| Formula | Symmetry | Theory | Result |
|---|---|---|---|
| Rb2SnPbI6 | P4/mmm | PET-MAD-S 1.6 (machine-learned potential) | unit cell volume 491.7 Å³; number of formula units Z 1 |
| HoFeIr₂C₂ | P6̄2m | PBE | unit cell volume 220.3 Å³; number of formula units Z 3 |
| Zn₂InAl₃O₈ | R3̄m | PBEsol | unit cell volume (hexagonal axes) 430.5 Å³; number of atoms in the cell 42 |
| AgPdBr3 | P-1 | r2SCAN+rVV10 | unit cell volume 263.2 Å³; number of formula units Z 2 |
| Sc₄AgAl₃ | Pmmm | r²SCAN | unit cell volume (Z = 1) 156.1 Å³ |
| AuInI₄ | R3̄m | PBE+D3(BJ) | unit cell volume (hexagonal axes) 1207 Å³; number of atoms in the cell 36 |
| Ca2GeSe4 | Cmmm | r²SCAN | unit cell volume (Z = 2) 389.9 Å³ |
| TaMo3ReS10 | Cm | PET-MAD-S 1.6+D3(BJ) (machine-learned potential) | unit cell volume (30 atoms) 538.1 Å³ |
| Mg₂Zn₄TeSSe₄ | C2/m | HSE06 | unit cell volume (Z = 2) 477.9 Å³ |
| InAl₄Sb₄P | Cm | SevenNet-l3i5 (machine-learned potential) | unit cell volume 583.3 Å³; number of formula units Z 2 |
| RbAu (rubidium auride) | P6₃/mmc | r²SCAN | unit cell volume (4 atoms) 168.0 Å³ |
| Sn₂Si₂CGe₃ | Amm2 | LDA | unit cell volume 327.4 Å³; number of formula units Z 2 |